crystal	symmetry	method	remark	result
Cd₄S₃Se	Pmm2, No. 25	DFT-r2SCAN	-	volume of the conventional unit cell 209.7 Å³; number of formula units Z 1
BiNaS₂	R-3m, No. 166	DFT-PBEsol	-	volume of the conventional unit cell (hexagonal axes, Z = 3) 281.4 Å³
ScAuO	P4/nmm	DFT-PBEsol	-	volume of the conventional unit cell 89.54 Å³; number of formula units Z 2; volume per atom 14.92 Å³
SrCaO₄	P4/mmm, No. 123	r²SCAN+rVV10	-	volume of the conventional unit cell 76.74 Å³; number of atoms in the cell 6; volume per atom 12.79 Å³
LuCoC2	Amm2	HSEsol	-	volume of the conventional unit cell (8 atoms) 88.00 Å³
FeNi4	C2/m	CHGNet 0.3.0 (machine-learned potential)	-	volume of the conventional unit cell 108.5 Å³; number of formula units Z 2
Mn3TeO6	R-3	DFT-PBE	not the ground state	volume of the conventional unit cell (hexagonal axes, Z = 6) 750.7 Å³
Pb₂VO₈Se₂Cl	P2₁, No. 4	optB88-vdW	-	volume of the conventional unit cell (Z = 2) 444.6 Å³
AlInSc₂O₆	R3, No. 146	DFT-PBE	-	volume of the conventional unit cell (hexagonal axes) 338.9 Å³; number of formula units Z 3; volume per atom 11.30 Å³
rhombohedral BiAgSe₂	R-3m, No. 166	DFT (LDA)	-	volume of the conventional unit cell (hexagonal axes, Z = 3) 279.7 Å³
GaMg₇	P-6m2, No. 187	DFT-r2SCAN	-	volume of the conventional unit cell 170.3 Å³; number of formula units Z 1
Ni₄PtCoFe₂	Pmmm, No. 47	DFT-PBEsol	-	volume of the conventional unit cell 90.04 Å³; number of atoms in the cell 8
In₈CuAu	C222, No. 21	PET-MAD-S 1.6 (machine-learned potential)	-	volume of the conventional unit cell (20 atoms) 475.3 Å³
Cr₂CsS₂	I4/mmm, No. 139	DFT-PBE	-	volume of the conventional unit cell 221.2 Å³; number of formula units Z 2
InNbTaC	P-6m2, No. 187	DFT-r2SCAN	-	volume of the conventional unit cell (Z = 2) 125.5 Å³
CoLi₂NaF₆	P1, No. 1	r²SCAN+U	-	volume of the conventional unit cell (10 atoms) 107.6 Å³